Computed values

Formula & Space group & Theory & Cd–neighbour distance averaged over the 4 closest atoms [Å] & Hg–neighbour distance averaged over the 4 closest atoms [Å] \\
\hline
CdHg₂MgSSe₃ & Pm & r2SCAN & 2.636 & 2.649 \\